Crystal & Space group & observed & Method & Result \\
\hline
monoclinic Br$_6$LiTc & C2/m, monoclinic & - & r2SCAN+rVV10 & μ_0M_s 0.11 T; spin polarization of the density of states at the Fermi level 98 % \\
hexagonal Bi$_3$La$_{10}$Sn$_3$ & P$\bar{6}$2m, hexagonal & - & r2SCAN meta-GGA & μ_0M_s 0.13 T; spin polarization of the density of states at the Fermi level -3 % \\
hexagonal Sb$_5$TiU$_3$ & P6$_3$/mcm, hexagonal & - & r2SCAN+rVV10 & μ_0M_s 0.42 T; spin polarization of the density of states at the Fermi level 50 % \\
tetragonal Cl$_6$Cs$_4$V & P4/mnc, tetragonal & - & r2SCAN+U+rVV10 & μ_0M_s 0.090 T \\
trigonal BaINiO$_6$ & P312, trigonal & - & r2SCAN meta-GGA & μ_0M_s 0.089 T \\
monoclinic Co$_5$Mn & C2/m, monoclinic & - & r2SCAN meta-GGA & μ_0M_s 2.20 T; spin polarization of the density of states at the Fermi level -63 % \\
Eu2SiO4 & P21/c & Eu2SiO4 (orthorhombic, Pnma): saturation moment per atom = 1.86 μB (single crystal, 0 K) & r2SCAN meta-GGA & μ_0M_s 1.68 T; energy of the lowest non-ferromagnetic order relative to the ferromagnetic state 6 meV per magnetic atom \\
orthorhombic Mn$_8$Si & Fmm2, orthorhombic & - & r2SCAN meta-GGA & μ_0M_s 0.51 T; spin polarization of the density of states at the Fermi level -1 % \\
Sr2FeHfO6 & P4/mmm & - & r2SCAN+U & μ_0M_s 0.36 T; spin polarization of the density of states at the Fermi level 100 % \\
triclinic F$_8$H$_2$NpTl & P$\bar{1}$, triclinic & - & r2SCAN+rVV10 & μ_0M_s 0.13 T \\
Ba6PuO8 & Fm-3m & - & r2SCAN+U & μ_0M_s 0.14 T \\
Nb12VAl3 & Pmmm & - & r2SCAN meta-GGA & μ_0M_s 0.035 T; spin polarization of the density of states at the Fermi level -9 % \\
monoclinic Ba$_4$CaO$_{12}$Pu$_3$ & C2/m, monoclinic & - & r2SCAN+U & μ_0M_s 0.14 T \\
tetragonal CeHgLaO$_2$ & I4mm, tetragonal & - & r2SCAN meta-GGA & μ_0M_s 0.14 T; spin polarization of the density of states at the Fermi level 38 % \\
BaCa3Ni & Pm-3m & - & r2SCAN meta-GGA & μ_0M_s 0.026 T; spin polarization of the density of states at the Fermi level -34 % \\
cubic Co$_4$CuTa & F$\bar{4}$3m, cubic & - & r2SCAN meta-GGA & μ_0M_s 0.90 T; spin polarization of the density of states at the Fermi level -59 % \\
rhombohedral C$_2$TeY$_4$ & R$\bar{3}$m, rhombohedral & - & r2SCAN+rVV10 & μ_0M_s 0.018 T; spin polarization of the density of states at the Fermi level 9 % \\
triclinic Co$_{13}$Ni$_2$ & P$\bar{1}$, triclinic & - & r2SCAN meta-GGA & μ_0M_s 1.88 T; spin polarization of the density of states at the Fermi level -70 % \\
Li21Fe4O16 & C2 & - & r2SCAN+U & μ_0M_s 0.57 T \\
tetragonal Pt$_4$Sc$_4$Y$_5$ & I4/m, tetragonal & - & r2SCAN meta-GGA & μ_0M_s 0.041 T; spin polarization of the density of states at the Fermi level -7 % \\
orthorhombic CsHgPuS$_3$ & Cmcm, orthorhombic & - & r2SCAN+rVV10 & μ_0M_s 0.34 T \\
B2 neptunium monoarsenide & - & - & r2SCAN meta-GGA & μ_0M_s 1.01 T; spin polarization of the density of states at the Fermi level 96 % \\
tetragonal Cu$_2$InLa$_3$ & P4/mmm, tetragonal & - & r2SCAN meta-GGA & μ_0M_s 0.037 T; spin polarization of the density of states at the Fermi level 17 % \\
URuGa & P-62m & - & r2SCAN meta-GGA & μ_0M_s 0.43 T; spin polarization of the density of states at the Fermi level 5 % \\